Within r²SCAN+rVV10, ordered Sn0.5Ge0.5Se [Pm, No. 6] is found to have a magnetic moment of 0.00 μB per atom. Y3Te2Se [C2/m, No. 12] was studied in DFT-PBEsol, where its magnetic moment equals 0.00 μB per atom. GaVO3 [P63/mmc, No. 194] was studied in r²SCAN+U (remark: the magnetic order is undecided), where its magnetic moment equals 0.40 μB per atom. NaLaAl4Si4 [P-3m1] was studied in DFT-r2SCAN, where its magnetic moment equals 0.00 μB per atom.